La2NiZnC [P4/mmm] was studied in GGA-PBEsol, where its basal-plane ρλ equals 18.04 10⁻¹⁶ Ω m², its (ρλ)_c equals 8.056 10⁻¹⁶ Ω m², its polycrystalline Poisson's ratio ν (Hill average) equals 0.313, its longitudinal wave velocity of the polycrystalline aggregate equals 4.527 km/s, its transverse sound velocity vt of the polycrystalline aggregate equals 2.362 km/s and its θD from elastic constants equals 288.1 K.